Q: What does r²SCAN+rVV10 give for α-TiNI (#59) (absolute temperature 300 K)?
A: The median vg of heat-carrying phonons along the κ_max direction is 2.1 km s⁻¹ and the median lifetime of heat-carrying phonons along the direction of highest thermal conductivity is 14 ps.

Q: What does r²SCAN+rVV10 give for Nb2PtSe2S4 (#12) (absolute temperature 600 K)?
A: The median vg of heat-carrying phonons along the κ_max direction is 2.5 km s⁻¹ and the median lifetime of heat-carrying phonons along the direction of highest thermal conductivity is 5.9 ps.

Task: estimate the DFT (r2SCAN) result for SbB3O6 (#5) (absolute temperature 300 K).
Answer: median group velocity of heat-carrying phonons 3.6 km s⁻¹

Q: What does DFT (r2SCAN) give for Hf2N2Se (#194) (absolute temperature 600 K)?
A: The median group speed of heat-carrying modes in the direction of poorest heat conduction is 1.8 km s⁻¹ and the κ-weighted median phonon lifetime for transport along the least conductive direction is 8.5 ps.